Calculated properties

| compound | space group | system | theory | remark | result | measured |
|---|---|---|---|---|---|---|
| Rh2SbTe | P-6m2 | - | r²SCAN | - | volume-normalized absorption cross section of a small nanosphere in water (400–700 nm) 24 μm²/μm³; volume-normalized absorption cross section of a small nanosphere in water (700–1350 nm) 5.4 μm²/μm³ | - |
| RbYNiCl6 (rubidium yttrium nickel chloride) | P312 | - | r2SCAN+U+rVV10 | - | m_e* (DOS) 11 m_0; N_C (300 K) 9.4e+20 cm^-3; energy difference from the first conduction band to the next with the same spin 0.00 eV; separation between E_c↑ and E_c↓ 1.59 eV; hole mass 9.2 m_0; hole DOS effective mass 7.4 m_0 | - |
| Ba2CaIr4Ge4 (barium calcium iridium germanide) | Cmcm | - | r²SCAN | - | number of 5p electrons per barium atom in filled states 6.0; occupied Ba 5p band center relative to the Fermi level -13.57 eV; number of 5d electrons per iridium atom in filled states 8.2; occupied Ir 5d band center relative to the Fermi level -2.85 eV; number of 4s electrons per germanium atom in filled states 1.5; occupied Ge 4s band center relative to the Fermi level -9.01 eV | - |
| Mg2Rh3Ge (magnesium rhodium germanide) | Cmmm | - | r²SCAN | - | ε″ (interband, 0.5 eV) 28; ε″ (interband, 0.75 eV) 28; ε″ (interband, 1 eV) 27; ε″ (interband, 1.25 eV) 25; ε″ (interband, 1.5 eV) 24; ε″ (interband, 2 eV) 18 | - |
| Ag3NpS4 | P2/c | - | r²SCAN | - | electronic density of states N(E_F) with SO coupling 0.46 per eV per atom | - |
| Ba2Sr | I4/mmm | - | r²SCAN | - | plasma frequency ω_p 1.91 eV; RMS Fermi velocity 3.46 ×10⁵ m/s; ρ_0λ product 50.5 ×10⁻¹⁶ Ω m²; lowest free-carrier plasma energy 1.69 eV; max. plasma freq. 2.28 eV; figure of merit ρλ along the optimal transport axis 36.6 ×10⁻¹⁶ Ω m² | - |
| Zr3CdC (zirconium cadmium carbide) | Pm-3m | - | HSE | - | average DOS within approximately ±0.2 eV of the Fermi level 0.415 states/eV per atom | - |
| Cu3MnTe4 | P-43m | - | r2SCAN+rVV10 | - | B_0 40 GPa | - |
| PaYN2Te | I4mm | - | r²SCAN | - | E above hull 0.0 meV atom⁻¹; E_coh per atom 6.42 eV atom⁻¹; calculated density 7.97 g/cm3; energy of formation including the spin-orbit interaction -1.963 eV atom⁻¹ | - |
| LaLuO3 (lanthanum lutetium oxide) | R-3c | - | r²SCAN | has imaginary modes; without LO-TO splitting | highest Γ-point phonon frequency 663 cm^-1 | - |
| SrLiAsS3 | P21/c | - | HSE | - | calculated bandgap energy 2.6 eV | - |
| non-crystalline Al–Si–Mg–O (24.5 at.% Al, 11.1 at.% Si, 2.7 at.% Mg and 61.7 at.% O) | - | - | r2SCAN+rVV10 | a learned potential made the glass | mass density (ρ) 2.894 g/cm3; modulus of elasticity in tension 114.924 GPa; average cation coordination number 4.389; mean bond length ⟨d⟩ 1.776 Å; formation energy -3.101 eV atom⁻¹ | - |
| Pt4S2Se5Te | P3m1 | - | r2SCAN+D3(BJ) | - | volume per atom 21 Å3/atom | - |
| RbLi2IBr2 | P21/m | - | r2SCAN+rVV10 | - | electron effective mass along [010] 0.36 m_0; electron mass 15° off the [10−1] direction 0.38 m_0; electron mass 10° off the [101] direction 0.39 m_0 | - |
| NbBi4O8Br | Pbcn | vacancy on the Br sublattice (V_Br), in the growth environment that most promotes this defect | r2SCAN with HSE06 band edges | By its imaginary polar vibration the perfect crystal would distort at 0 K, and these numbers are for the undistorted form | energy of formation for net charge +1 with the electron chemical potential at the VBM -1.71 eV; energy of formation for net charge 0 with the electron chemical potential at the VBM 1.08 eV | - |
| Zr3S2Se4 | P3m1 | Br-for-Se substitution (Br_Se) (site 4 of 4), 1-in-16 replacement | DD-RSH-CAM | - | calculated maximum gap around the Fermi energy 0.574 eV; calculated energy gap between occupied and unoccupied states 0.000 eV | - |
| Ru4Ba7O15Cl2 | R-3m | - | r²SCAN | - | B/G 2.40; P-wave velocity V_P 4.41 km s⁻¹; transverse speed of sound 2.28 km s⁻¹; Debye sound velocity v_D 2.56 km s⁻¹; Debye characteristic temperature 290 K; minimum lattice thermal conductivity κ_min 0.73 W/m-K | - |
| t-Te | - | - | r2SCAN+rVV10 | - | thermal expansion coefficient along the a axis at 300 K 31.0 ppm/°C; α_b (300 K) 31.0 ppm/°C; lattice thermal expansion coefficient (1/c)(dc/dT) at 300 K -1.3 ppm/°C | linear thermal expansion coefficient 27.2 10⁻⁶/K (hexagonal, in the basal plane, 300 K), linear thermal expansion coefficient -1.6 10⁻⁶/K (trigonal, single crystal, along c, 293 to 373 K) |
| intermetallic CoNi2RhIr | P21/m | - | r²SCAN | - | number of 5d electrons per iridium atom in filled states 7.9; occupied Ir 5d band center relative to the Fermi level -3.62 eV | - |
| PdRhLaSbAs | P4/nmm | (001) biaxial strain, ε = -4.5% | GGA-PBEsol | - | energy relative to the unstrained structure 42.84 meV atom⁻¹; mean in-plane stress σ_∥ (positive = tensile) -7.297 GPa | - |
| AmRb2Te3O12 | R-3m | - | r²SCAN | - | hole effective mass in the ab plane 11 m_0; hole effective mass along the c axis 6.4 m_0 | - |
| TaYN2O | Fmm2 | - | TASK | - | directionally averaged hole effective mass (harmonic mean) 0.452 m_0 | - |
| RbMnBr3 (rubidium manganese bromide) | P63/mmc | - | r2SCAN+U+rVV10 and HSE06 | - | static ε_r 10 | - |
| Ba2SmReO6 (barium samarium rhenium oxide) | Fm-3m | - | HSE | 4f levels left out | calculated bandgap energy 0.7 eV | - |
| Rb2AgTlI4 (rubidium silver thallium iodide) | P2/m | - | GGA-PBEsol | - | calculated E_g (direct) 2.635 eV | - |
| K5Pr4Si4O16F | I-4 | - | r²SCAN | - | rms displacement of K along c at 298 K 0.103 Å; rms thermal displacement of K atoms normal to the c axis at 298 K 0.097 Å; rms displacement of Pr along c at 298 K 0.076 Å; rms thermal displacement of Pr atoms normal to the c axis at 298 K 0.069 Å; rms displacement of Si along c at 298 K 0.064 Å; rms thermal displacement of Si atoms normal to the c axis at 298 K 0.070 Å | - |
| matlockite-type BaBrF | P4/nmm | - | r2SCAN+rVV10 | - | Bader partial charge averaged over Ba sites 1.64 e; Bader partial charge averaged over Br sites -0.78 e; Bader partial charge averaged over F sites -0.86 e | - |
| Ca3In2O6 (calcium indium oxide) | Pmc21 | - | r²SCAN | signs depend on the cell's orientation | lattice-mediated part of the Pockels coefficient r33 -2.34 pm/V; lattice-mediated part of the Pockels coefficient r13 -0.93 pm/V; lattice-mediated part of the Pockels coefficient r23 -0.93 pm/V; lattice-mediated part of the Pockels coefficient r42 -0.16 pm/V; lattice-mediated part of the Pockels coefficient r51 -0.07 pm/V | - |
| LaBrI2 | Cmcm | - | HSE06+D3 | - | volume per atom 38 Å3/atom | - |
| intermetallic YMg14Bi | Amm2 | - | r²SCAN | - | formation enthalpy -0.1 eV atom⁻¹ | - |
| Ba2Pt6GaGe (barium platinum gallium germanide) | R-3m | - | r²SCAN | - | resistivity × MFP, worst axis 62.8 ×10⁻¹⁶ Ω m² | - |
| BaAg6Sb2 | P4/mmm | - | r²SCAN | - | B_0 55 GPa | - |